compound	space group	functional	result
Sr4Pd3Zn	Pmm2, No. 25	r2SCAN	elastic constant C11 55.9 GPa; elastic constant C12 27.6 GPa; elastic constant C13 25.6 GPa; elastic constant C22 60.0 GPa; elastic constant C23 28.9 GPa; elastic constant C33 48.8 GPa
Bi3AsTe3	P21/m, No. 11	r2SCAN+rVV10	elastic constant C11 37.8 GPa; elastic constant C12 24.6 GPa; elastic constant C13 8.2 GPa; elastic constant C22 76.7 GPa; elastic constant C23 8.2 GPa; elastic constant C33 76.7 GPa
Ni2FeV3(PO4)6	P1	r2SCAN+U	elastic constant C11 211 GPa; elastic constant C12 110 GPa; elastic constant C13 112 GPa; elastic constant C22 234 GPa; elastic constant C23 116 GPa; elastic constant C33 240 GPa
La3Sn4Bi	I4/mcm	r2SCAN	elastic constant C11 95.0 GPa; elastic constant C12 38.6 GPa; elastic constant C13 32.4 GPa; elastic constant C33 98.3 GPa; elastic constant C44 22.6 GPa; elastic constant C66 28.1 GPa
C7H4N3OTl	P-1, No. 2	r2SCAN+rVV10	elastic constant C11 20.0 GPa; elastic constant C12 11.1 GPa; elastic constant C13 9.2 GPa; elastic constant C22 34.2 GPa; elastic constant C23 20.1 GPa; elastic constant C33 24.6 GPa
Ca2Au3Al5	Cmc21	r2SCAN	elastic constant C44 24.3 GPa; elastic constant C55 44.8 GPa; elastic constant C66 46.9 GPa
TaWB2	Amm2, No. 38	r2SCAN	elastic constant C11 596 GPa; elastic constant C12 209 GPa; elastic constant C13 193 GPa; elastic constant C22 545 GPa; elastic constant C23 216 GPa; elastic constant C33 593 GPa
SrPdAgIn	R3m, No. 160	r2SCAN	elastic constant C11 110 GPa; elastic constant C12 58.5 GPa; elastic constant C13 22.6 GPa; elastic constant C33 56.3 GPa; elastic constant C44 15.5 GPa; elastic constant C14 -0.2 GPa